Simulation summary

Calculations on hole-type charge carriers in ZrVO₄F in C2/m with HSE06 + SOC (remark: The holes are so heavy that they may hop rather than move in bands, which the calculation assumes) yield a maximum power factor divided by relaxation time at 300 K of 12 ×10¹⁰ W/(m K² s), a maximum power factor divided by relaxation time at 600 K of 12 ×10¹⁰ W/(m K² s) and a maximum power factor divided by relaxation time at 900 K of 10 ×10¹⁰ W/(m K² s).
Calculations on hole-type charge carriers in Cu₂MgGeTe₄ in I4̄2m with HSE06 + SOC yield a maximum power factor per unit relaxation time (PF/τ) for Seebeck magnitudes ≥ 100 μV/K at 900 K of 30 ×10¹⁰ W/(m K² s).
With HSE06 + SOC, we obtain for n-type conduction in potassium monophosphide in P2₁2₁2₁ a maximum power factor divided by relaxation time at 300 K of 5.3 ×10¹⁰ W/(m K² s), a maximum power factor divided by relaxation time at 600 K of 15 ×10¹⁰ W/(m K² s) and a maximum power factor divided by relaxation time at 900 K of 25 ×10¹⁰ W/(m K² s).
Calculations on holes in RhSbS in P213 with r2SCAN + SOC (remark: The undoped crystal's own electrons and holes change the coefficient by 10 μV/K or more up to 10¹⁸ per cm³ at 900 K, and the second set's often at heavier doping and lower temperature too. Those values hang on the gap, and on giving electrons and holes the same relaxation time. r2SCAN usually makes a gap too narrow. HSE06 gives these bands a gap of 1.43 eV) yield a maximum power factor divided by relaxation time at 300 K of 20 ×10¹⁰ W/(m K² s), a maximum power factor divided by relaxation time at 600 K of 50 ×10¹⁰ W/(m K² s) and a maximum power factor divided by relaxation time at 900 K of 71 ×10¹⁰ W/(m K² s).
Calculations on n-type conduction in trigonal tellurium with r2SCAN + SOC (remark: The undoped crystal's own electrons and holes change the coefficient by 10 μV/K or more up to 10¹⁹ per cm³ at 600 K and up to 10²⁰ at 900 K, and the second set's often at heavier doping and lower temperature too. Those values, of which some even have their sign reversed, hang on the gap, and on giving electrons and holes the same relaxation time. r2SCAN usually makes a gap too narrow. HSE06 gives these bands a gap of 0.37 eV) yield a maximum power factor divided by relaxation time at 300 K of 47 ×10¹⁰ W/(m K² s), a maximum power factor divided by relaxation time at 600 K of 120 ×10¹⁰ W/(m K² s) and a maximum power factor divided by relaxation time at 900 K of 180 ×10¹⁰ W/(m K² s).
Calculations on n-type conduction in SrCaSn₂Te₄ in P2/m with HSE06 + SOC yield a maximum power factor divided by relaxation time at 300 K of 8.8 ×10¹⁰ W/(m K² s), a maximum power factor divided by relaxation time at 600 K of 27 ×10¹⁰ W/(m K² s) and a maximum power factor divided by relaxation time at 900 K of 53 ×10¹⁰ W/(m K² s).
Calculations on n-type conduction in thallium tantalum selenide in I4̄3m with r2SCAN + SOC yield a maximum power factor divided by relaxation time at 300 K of 14 ×10¹⁰ W/(m K² s), a maximum power factor divided by relaxation time at 600 K of 32 ×10¹⁰ W/(m K² s) and a maximum power factor divided by relaxation time at 900 K of 45 ×10¹⁰ W/(m K² s).
With r2SCAN + SOC, we obtain for hole-type charge carriers in BaY₂MgO₅ in Immm a maximum power factor divided by relaxation time at 300 K of 30 ×10¹⁰ W/(m K² s), a maximum power factor divided by relaxation time at 600 K of 48 ×10¹⁰ W/(m K² s) and a maximum power factor divided by relaxation time at 900 K of 56 ×10¹⁰ W/(m K² s).
Calculations on n-type conduction in ScWN₃ in P2₁/m with HSE06 + SOC yield a maximum power factor divided by relaxation time at 300 K of 6.7 ×10¹⁰ W/(m K² s), a maximum power factor divided by relaxation time at 600 K of 21 ×10¹⁰ W/(m K² s) and a maximum power factor divided by relaxation time at 900 K of 36 ×10¹⁰ W/(m K² s).
Calculations on n-type conduction in niobium oxydiiodide in C2 with HSE06 + SOC yield a maximum power factor divided by relaxation time at 300 K of 14 ×10¹⁰ W/(m K² s), a maximum power factor divided by relaxation time at 600 K of 28 ×10¹⁰ W/(m K² s) and a maximum power factor divided by relaxation time at 900 K of 42 ×10¹⁰ W/(m K² s).
With r2SCAN + SOC, we obtain for n-type conduction in tetragonal thallium monoselenide (remark: The undoped crystal's own electrons and holes change the coefficient by 10 μV/K or more up to 10¹⁸ per cm³ at 300 K, up to 10¹⁹ at 600 K and up to 10²⁰ at 900 K, and the second set's often at heavier doping and lower temperature too. Those values hang on the gap, and on giving electrons and holes the same relaxation time. r2SCAN usually makes a gap too narrow. HSE06 gives these bands a gap of 0.44 eV) a maximum power factor divided by relaxation time at 300 K of 11 ×10¹⁰ W/(m K² s), a maximum power factor divided by relaxation time at 600 K of 32 ×10¹⁰ W/(m K² s) and a maximum power factor divided by relaxation time at 900 K of 53 ×10¹⁰ W/(m K² s).
With r2SCAN + SOC, we obtain for hole-type charge carriers in TlZrF₅ in P2₁/c a maximum power factor divided by relaxation time at 300 K of 8.1 ×10¹⁰ W/(m K² s), a maximum power factor divided by relaxation time at 600 K of 13 ×10¹⁰ W/(m K² s) and a maximum power factor divided by relaxation time at 900 K of 15 ×10¹⁰ W/(m K² s).
Calculations on n-type conduction in zinc(II) oxide with HSE06 + SOC yield a maximum power factor divided by relaxation time at 300 K of 2.0 ×10¹⁰ W/(m K² s), a maximum power factor divided by relaxation time at 600 K of 5.7 ×10¹⁰ W/(m K² s) and a maximum power factor divided by relaxation time at 900 K of 10 ×10¹⁰ W/(m K² s).
Calculations on n-type conduction in ZnGa₂TeSe₃ in P1 with r2SCAN + SOC yield a maximum power factor per unit relaxation time (PF/τ) for Seebeck magnitudes ≥ 100 μV/K at 300 K of 3.3 ×10¹⁰ W/(m K² s), a maximum power factor per unit relaxation time (PF/τ) for Seebeck magnitudes ≥ 100 μV/K at 600 K of 12 ×10¹⁰ W/(m K² s) and a maximum power factor per unit relaxation time (PF/τ) for Seebeck magnitudes ≥ 100 μV/K at 900 K of 36 ×10¹⁰ W/(m K² s).
With HSE06 + SOC, we obtain for hole-type charge carriers in MgZn₂S₃ in Cmc2₁ a maximum power factor divided by relaxation time at 300 K of 12 ×10¹⁰ W/(m K² s), a maximum power factor divided by relaxation time at 600 K of 36 ×10¹⁰ W/(m K² s) and a maximum power factor divided by relaxation time at 900 K of 57 ×10¹⁰ W/(m K² s).
With HSE06 + SOC, we obtain for hole-type charge carriers in CaGaSbO₅ in C2/c a maximum power factor divided by relaxation time at 300 K of 13 ×10¹⁰ W/(m K² s), a maximum power factor divided by relaxation time at 600 K of 22 ×10¹⁰ W/(m K² s) and a maximum power factor divided by relaxation time at 900 K of 25 ×10¹⁰ W/(m K² s).
Calculations on hole-type charge carriers in PbPdF₄ in I4/mcm with HSE06 + SOC yield a maximum power factor divided by relaxation time at 600 K of 8.8 ×10¹⁰ W/(m K² s) and a maximum power factor divided by relaxation time at 900 K of 12 ×10¹⁰ W/(m K² s).
With HSE06 + SOC, we obtain for hole-type charge carriers in carbon in R3̄m a maximum power factor divided by relaxation time at 300 K of 8.6 ×10¹⁰ W/(m K² s), a maximum power factor divided by relaxation time at 600 K of 13 ×10¹⁰ W/(m K² s) and a maximum power factor divided by relaxation time at 900 K of 25 ×10¹⁰ W/(m K² s).
With r2SCAN + SOC, we obtain for hole-type charge carriers in CaSn₅Te₆ in C2/m (remark: The undoped crystal's own electrons and holes change the coefficient by 10 μV/K or more up to 10¹⁸ per cm³ at 600 K and up to 10¹⁹ at 900 K, and the second set's often at heavier doping and lower temperature too. Those values hang on the gap, and on giving electrons and holes the same relaxation time. r2SCAN usually makes a gap too narrow. HSE06 gives these bands a gap of 0.51 eV) a maximum power factor divided by relaxation time at 300 K of 13 ×10¹⁰ W/(m K² s), a maximum power factor divided by relaxation time at 600 K of 40 ×10¹⁰ W/(m K² s) and a maximum power factor divided by relaxation time at 900 K of 66 ×10¹⁰ W/(m K² s).
With r2SCAN + SOC, we obtain for hole-type charge carriers in Bi₄Te₅S in Cm (remark: The undoped crystal's own electrons and holes change the coefficient by 10 μV/K or more up to 10¹⁹ per cm³ at 300 K, up to 10²⁰ at 600 K and up to 10²⁰ at 900 K, and the second set's often at heavier doping and lower temperature too. Those values, of which some even have their sign reversed, hang on the gap, and on giving electrons and holes the same relaxation time. r2SCAN usually makes a gap too narrow. HSE06 gives these bands a gap of 0.04 eV) a maximum power factor divided by relaxation time at 300 K of 13 ×10¹⁰ W/(m K² s), a maximum power factor divided by relaxation time at 600 K of 24 ×10¹⁰ W/(m K² s) and a maximum power factor divided by relaxation time at 900 K of 33 ×10¹⁰ W/(m K² s).
Calculations on n-type conduction in BaSb in P6̄2m with r2SCAN + SOC (remark: The undoped crystal's own electrons and holes change the coefficient by 10 μV/K or more up to 10¹⁹ per cm³ at 600 K and up to 10¹⁹ at 900 K, and the second set's often at heavier doping and lower temperature too. Those values hang on the gap, and on giving electrons and holes the same relaxation time. r2SCAN usually makes a gap too narrow. HSE06 gives these bands a gap of 0.50 eV) yield a maximum power factor divided by relaxation time at 300 K of 18 ×10¹⁰ W/(m K² s), a maximum power factor divided by relaxation time at 600 K of 46 ×10¹⁰ W/(m K² s) and a maximum power factor divided by relaxation time at 900 K of 77 ×10¹⁰ W/(m K² s).
With HSE06 + SOC, we obtain for holes in PdSnSe4 in C2/m a maximum power factor divided by relaxation time at 300 K of 2.9 ×10¹⁰ W/(m K² s), a maximum power factor divided by relaxation time at 600 K of 8.0 ×10¹⁰ W/(m K² s) and a maximum power factor divided by relaxation time at 900 K of 13 ×10¹⁰ W/(m K² s).
With r2SCAN + SOC, we obtain for hole-type charge carriers in BiInS₃ in Pnma a maximum power factor divided by relaxation time at 300 K of 22 ×10¹⁰ W/(m K² s), a maximum power factor divided by relaxation time at 600 K of 38 ×10¹⁰ W/(m K² s) and a maximum power factor divided by relaxation time at 900 K of 45 ×10¹⁰ W/(m K² s).
Calculations on hole-type charge carriers in NaLi₃Si₆ in Pnma with r2SCAN + SOC (remark: The undoped crystal's own electrons and holes change the coefficient by 10 μV/K or more up to 10¹⁸ per cm³ at 300 K, up to 10¹⁹ at 600 K and up to 10²⁰ at 900 K, and the second set's often at heavier doping and lower temperature too. Those values hang on the gap, and on giving electrons and holes the same relaxation time. r2SCAN usually makes a gap too narrow. HSE06 gives these bands a gap of 0.47 eV) yield a maximum power factor divided by relaxation time at 300 K of 3.8 ×10¹⁰ W/(m K² s) and a maximum power factor divided by relaxation time at 600 K of 9.0 ×10¹⁰ W/(m K² s).
Calculations on electrons in La2GeMoO8 in I-4 with r2SCAN + SOC yield a maximum power factor divided by relaxation time at 300 K of 8.7 ×10¹⁰ W/(m K² s), a maximum power factor divided by relaxation time at 600 K of 12 ×10¹⁰ W/(m K² s) and a maximum power factor divided by relaxation time at 900 K of 13 ×10¹⁰ W/(m K² s).
Calculations on hole-type charge carriers in pekovite (SrSi₂B₂O₈) with r2SCAN + SOC (remark: The holes are so heavy that they may hop rather than move in bands, which the calculation assumes) yield a maximum power factor divided by relaxation time at 300 K of 5.9 ×10¹⁰ W/(m K² s), a maximum power factor divided by relaxation time at 600 K of 7.9 ×10¹⁰ W/(m K² s) and a maximum power factor divided by relaxation time at 900 K of 8.6 ×10¹⁰ W/(m K² s).
Calculations on hole-type charge carriers in Zr₂Pt₂InSb in I4̄2d with r2SCAN + SOC (remark: The undoped crystal's own electrons and holes change the coefficient by 10 μV/K or more up to 10¹⁹ per cm³ at 900 K, and the second set's often at heavier doping and lower temperature too. Those values hang on the gap, and on giving electrons and holes the same relaxation time. HSE06 gives these bands a gap of 1.16 eV) yield a maximum power factor divided by relaxation time at 300 K of 8.4 ×10¹⁰ W/(m K² s), a maximum power factor divided by relaxation time at 600 K of 19 ×10¹⁰ W/(m K² s) and a maximum power factor divided by relaxation time at 900 K of 26 ×10¹⁰ W/(m K² s).
Calculations on holes in alpha-CaAlF5 in C2/c with HSE06 + SOC (remark: The holes are so heavy that they may hop rather than move in bands, which the calculation assumes) yield a maximum power factor divided by relaxation time at 300 K of 9.7 ×10¹⁰ W/(m K² s), a maximum power factor divided by relaxation time at 600 K of 12 ×10¹⁰ W/(m K² s) and a maximum power factor divided by relaxation time at 900 K of 13 ×10¹⁰ W/(m K² s).
With r2SCAN + SOC, we obtain for hole-type charge carriers in TaMnFeGe in F4̄3m (remark: The undoped crystal's own electrons and holes change the coefficient by 10 μV/K or more up to 10¹⁸ per cm³ at 600 K and up to 10¹⁹ at 900 K, and the second set's often at heavier doping and lower temperature too. Those values hang on the gap, and on giving electrons and holes the same relaxation time. HSE06 gives these bands a gap of 1.21 eV) a maximum power factor divided by relaxation time at 300 K of 8.4 ×10¹⁰ W/(m K² s), a maximum power factor divided by relaxation time at 600 K of 27 ×10¹⁰ W/(m K² s) and a maximum power factor divided by relaxation time at 900 K of 56 ×10¹⁰ W/(m K² s).
With HSE06 + SOC, we obtain for n-type conduction in alpha-tin(II) sulfide in Pnma a maximum power factor divided by relaxation time at 300 K of 3.5 ×10¹⁰ W/(m K² s), a maximum power factor divided by relaxation time at 600 K of 9.8 ×10¹⁰ W/(m K² s) and a maximum power factor divided by relaxation time at 900 K of 28 ×10¹⁰ W/(m K² s).
With HSE06 + SOC, we obtain for electrons in Sb3AsS6 in Pmc21 a maximum power factor divided by relaxation time at 300 K of 4.8 ×10¹⁰ W/(m K² s), a maximum power factor divided by relaxation time at 600 K of 12 ×10¹⁰ W/(m K² s) and a maximum power factor divided by relaxation time at 900 K of 19 ×10¹⁰ W/(m K² s).
Calculations on holes in CdZn4Se5 in R3m with r2SCAN + SOC yield a maximum power factor divided by relaxation time at 300 K of 2.6 ×10¹⁰ W/(m K² s) and a maximum power factor divided by relaxation time at 600 K of 8.1 ×10¹⁰ W/(m K² s).